DFT results

With DFT-PBEsol, we obtain for SnGeSSe (space group R3m) (-1.5% biaxial strain in the (0001) plane) a θ$_D$ from the mean sound velocity of 280.8 K.